1. CrNi5 (space group P-62m): HISS average DOS within approximately ±0.2 eV of the Fermi level 0.337 states/eV per atom, spin polarisation of the electronic states near the Fermi level -26.16 %, maximum spin magnetic moment on a single atom 3.380 μ_B
2. CrRh2, (001) film, about 11 Å thick: TM average DOS within approximately ±0.2 eV of the Fermi level 1.182 states/eV per atom, spin polarisation of the electronic states near the Fermi level 33.57 %, maximum spin magnetic moment on a single atom 2.903 μ_B
3. In4Co (space group I4/m), on the lattice of Mg4Co: BEEF-vdW average DOS within approximately ±0.2 eV of the Fermi level 0.702 states/eV per atom
4. indium(I) selenide (In2Se) (space group P-3m1): LDA (VWN) average DOS within approximately ±0.2 eV of the Fermi level 0.306 states/eV per atom
5. IrSb (space group Fm-3m): r2SCAN+SOC average DOS within approximately ±0.2 eV of the Fermi level 0.529 states/eV per atom, mean magnitude of the group velocity on the Fermi surface 6.705 10⁵ m/s, relative total energy (P63/mmc phase taken as zero) 391.8 meV/atom
6. In4RhCu (space group I422): HSE06 hybrid DFT average DOS within approximately ±0.2 eV of the Fermi level 0.322 states/eV per atom
7. A15 niobium-tin, +1.6% uniaxial strain along [001]: MS-PBEl average DOS within approximately ±0.2 eV of the Fermi level 1.253 states/eV per atom
8. Ag2InGa4 (space group C2/m): r2SCAN meta-GGA average DOS within approximately ±0.2 eV of the Fermi level 0.307 states/eV per atom